Simulation summary

AlB5P5As (Pm)
functional: PET-OMat-S (machine-learned potential)
volume of the unit cell (Z = 1): 161.3 Å³

CaRhPdSn2 intermetallic (P4/nmm)
functional: r²SCAN
volume of the unit cell (Z = 2): 216.9 Å³

Mg2Cd2SeTe3 (Fmm2)
functional: PET-OMAD-S (machine-learned potential)
volume of the unit cell: 1024 Å³
number of formula units Z: 4

niobium vanadium oxide NbVO4 (I-4)
functional: r2SCAN+rVV10
volume of the unit cell: 527.0 Å³
number of formula units Z: 8
volume per atom: 10.98 Å³

zirconium titanium nitride ZrTi2N3 (P4/mmm)
functional: vdW-DF3-opt1
volume of the unit cell (Z = 2): 124.4 Å³

lithium vanadium nitride LiVN2 (Pna2_1)
functional: r²SCAN
volume of the unit cell: 179.0 Å³
number of formula units Z: 4

AlPO4 (P2_1)
functional: LDA
volume of the unit cell (12 atoms): 161.4 Å³

Nb3Fe8Ga intermetallic (R3m)
functional: r²SCAN
volume of the unit cell (hexagonal axes): 479.5 Å³
number of atoms in the cell: 36

GaAl3P2As2 (P3m1)
functional: PET-OMAD-S (machine-learned potential)
volume of the unit cell: 172.7 Å³
number of formula units Z: 1

MnP-type NiGe
functional: PBEsol
volume of the unit cell: 104.9 Å³
number of atoms in the cell: 8
volume per atom: 13.12 Å³

Ca2Cu2Zn (Immm)
functional: r²SCAN
volume of the unit cell (10 atoms): 206.8 Å³

thallium cadmium iodide Tl4CdI6 (P4/mnc)
functional: HSE06
volume of the unit cell (Z = 2): 882.9 Å³

ordered TaSnS3.5Se0.5 (P3m1)
functional: rVV10
volume of the unit cell (12 atoms): 265.7 Å³

chromium silver nitride Cr3AgN (P-4m2)
functional: PET-OMat-S (machine-learned potential)
remark: doubtful
volume of the unit cell: 59.03 Å³
number of atoms in the cell: 5

GaAl2N2Sb (I-4m2)
functional: LDA
volume of the unit cell: 186.0 Å³
number of atoms in the cell: 12

kesterite-type Cu2ZnSiS4
functional: PET-OMat-S (machine-learned potential)
volume of the unit cell (16 atoms): 293.6 Å³
volume per atom: 18.35 Å³

CdAlGaS2Te2 (C2)
functional: r²SCAN
volume of the unit cell: 388.2 Å³
number of formula units Z: 2

FeNi2 intermetallic (P-6m2)
functional: EAM (force field)
volume of the unit cell: 67.16 Å³
number of atoms in the cell: 6
volume per atom: 11.19 Å³

TaNi5 intermetallic (Cmmm)
functional: EAM (force field)
volume of the unit cell: 138.8 Å³
number of formula units Z: 2
volume per atom: 11.57 Å³

ThCo3 intermetallic (P2_1/m)
functional: r²SCAN
volume of the unit cell (Z = 2): 128.9 Å³

PuBrCl (P3m1)
functional: r2SCAN+rVV10
volume of the unit cell (Z = 1): 85.35 Å³

Al3Y3AgCuZn (P-6)
functional: r²SCAN
volume of the unit cell (9 atoms): 181.1 Å³
volume per atom: 20.12 Å³

YCrPd6 (P4/mmm)
functional: r²SCAN
remark: not the ground state
volume of the unit cell (8 atoms): 128.1 Å³
volume per atom: 16.01 Å³

CsRbK2Na4Se4 (I4mm)
functional: optB88-vdW
volume of the unit cell: 730.3 Å³
number of formula units Z: 2

Y4Cu2LiAgC2 (I4/mmm)
functional: HSE06
volume of the unit cell (Z = 2): 383.3 Å³

TiPdCuIn intermetallic (F-43m)
functional: LAK
volume of the unit cell: 265.7 Å³
number of formula units Z: 4

rock-salt HfC (Fm-3m)
functional: r2SCAN+rVV10
volume of the unit cell (8 atoms): 99.28 Å³
volume per atom: 12.41 Å³

Hf6CN2 (P-31m)
functional: r²SCAN
volume of the unit cell: 142.1 Å³
number of formula units Z: 1
volume per atom: 15.78 Å³

zirconium chromium nitride Zr5CrN6 (C2/m)
functional: HSE06
remark: not the ground state
volume of the unit cell: 274.7 Å³
number of atoms in the cell: 24

La6IrGa2 intermetallic (P-62m)
functional: r²SCAN
volume of the unit cell: 263.2 Å³
number of formula units Z: 1

yttrium zirconium oxide Y2ZrO3 (P-3m1)
functional: PBEsol
volume of the unit cell (6 atoms): 76.87 Å³
volume per atom: 12.81 Å³

lithium gallium telluride LiGaTe2 (Pna2_1)
functional: r²SCAN
volume of the unit cell (Z = 4): 482.9 Å³
volume per atom: 30.18 Å³